First-principles data

At the r²SCAN level, ScHf2ZrAs4 (space group P2/m, No. 10) shows a total DOS at the Fermi energy calculated with SOC of 0.42 per eV per atom.

According to r²SCAN, Ti4Sb2P (space group Pbam) has a total DOS at the Fermi energy calculated with SOC of 0.80 per eV per atom.

At the r2SCAN+rVV10 level, La6PtSe2S3 (space group C2/m, No. 12) shows a total DOS at the Fermi energy calculated with SOC of 0.42 per eV per atom.

At the r2SCAN+rVV10 level, TaSe3 (space group P21/m, No. 11) shows a total DOS at the Fermi energy calculated with SOC of 0.14 per eV per atom.

According to r²SCAN, ordered Ta0.5Nb0.5SiP (space group P4mm, No. 99) has a total DOS at the Fermi energy calculated with SOC of 0.23 per eV per atom and a spin-orbit-corrected cohesive energy E_coh of 5.68 eV/atom.

At the r²SCAN level, Fe3RhSb8 (space group P2/m) shows a total DOS at the Fermi energy calculated with SOC of 0.28 per eV per atom.

At the r²SCAN level, Y3Ir2In (space group P4/mmm, No. 123) shows a total DOS at the Fermi energy calculated with SOC of 0.47 per eV per atom.

At the r²SCAN level, Mg2TaNbN4 (space group P2/m) shows a total DOS at the Fermi energy calculated with SOC of 0.28 per eV per atom and a spin-orbit-corrected cohesive energy E_coh of 5.80 eV/atom.

At the r²SCAN level, Ta4CuP (space group P4/mcc) shows a total DOS at the Fermi energy calculated with SOC of 0.73 per eV per atom and a spin-orbit-corrected cohesive energy E_coh of 6.61 eV/atom.

At the r²SCAN level, La3PdPt3 (space group Imm2, No. 44) shows a total DOS at the Fermi energy calculated with SOC of 0.64 per eV per atom.

At the r2SCAN+rVV10 level, AgBi6S9 (space group C2/m, No. 12) shows a total DOS at the Fermi energy calculated with SOC of 0.12 per eV per atom.

At the r²SCAN level, Sc4SbS2 (space group Cmcm, No. 63) shows a total DOS at the Fermi energy calculated with SOC of 0.37 per eV per atom.

At the r²SCAN level, La2Pt4AgAl3 (space group P-4m2, No. 115) shows a total DOS at the Fermi energy calculated with SOC of 0.55 per eV per atom.

At the r²SCAN level, PrYbS3 (space group Cmcm, No. 63) shows a total DOS at the Fermi energy calculated with SOC of 0.23 per eV per atom.

At the r²SCAN level, La5Ru2Au2 (space group Cmce, No. 64) shows a total DOS at the Fermi energy calculated with SOC of 0.50 per eV per atom.

At the r²SCAN level, Pt2NiGa (space group I4/mmm, No. 139) shows a total DOS at the Fermi energy calculated with SOC of 0.55 per eV per atom.

According to r²SCAN, Ti4Nb2Sn3C3 (space group C2/c) has a total DOS at the Fermi energy calculated with SOC of 0.49 per eV per atom.

At the r²SCAN level, Ba2AuIn3Sn4 (space group P-4m2, No. 115) shows a total DOS at the Fermi energy calculated with SOC of 0.32 per eV per atom.

At the r²SCAN level, HfTi5C5 (space group C2/m, No. 12) shows a total DOS at the Fermi energy calculated with SOC of 0.34 per eV per atom and a spin-orbit-corrected cohesive energy E_coh of 7.04 eV/atom.

At the r²SCAN level, Y4SnPS2 (space group P2/m, No. 10) shows a total DOS at the Fermi energy calculated with SOC of 0.29 per eV per atom.

At the r2SCAN+rVV10 level, Sn3SeS3 (space group P21/m, No. 11) shows a total DOS at the Fermi energy calculated with SOC of 0.02 per eV per atom.

According to r²SCAN, TaZnAl2 (space group I4/mmm) has a total DOS at the Fermi energy calculated with SOC of 0.35 per eV per atom and a spin-orbit-corrected cohesive energy E_coh of 4.27 eV/atom.

According to r²SCAN, Ca2RhPd3Sb4 (space group P-4m2, No. 115) has a total DOS at the Fermi energy calculated with SOC of 0.54 per eV per atom.

According to r²SCAN, MgHfZrPd (space group P4mm, No. 99) has a total DOS at the Fermi energy calculated with SOC of 0.51 per eV per atom.

According to r²SCAN, Sr2PtZn (space group Amm2, No. 38) has a total DOS at the Fermi energy calculated with SOC of 0.54 per eV per atom.

At the r²SCAN level, La2Ir3AuSn4 (space group P-4m2, No. 115) shows a total DOS at the Fermi energy calculated with SOC of 0.58 per eV per atom.

According to r2SCAN+rVV10, Ba4SbOTe (space group Cmcm, No. 63) has a total DOS at the Fermi energy calculated with SOC of 0.69 per eV per atom.

At the r²SCAN level, Ti4WGa3 (space group I4/mmm, No. 139) shows a total DOS at the Fermi energy calculated with SOC of 0.60 per eV per atom.

At the r²SCAN level, SrMgPt2In (space group I-4m2, No. 119) shows a total DOS at the Fermi energy calculated with SOC of 0.40 per eV per atom.

At the r²SCAN level, Fe2HfSn (space group Fm-3m) shows a total DOS at the Fermi energy calculated with SOC of 0.57 per eV per atom.

At the r²SCAN level, Pt12AlSn3 (space group P4/mmm) shows a total DOS at the Fermi energy calculated with SOC of 0.42 per eV per atom.

According to r²SCAN, Pd2CuBi (space group Fm-3m) has a total DOS at the Fermi energy calculated with SOC of 0.36 per eV per atom.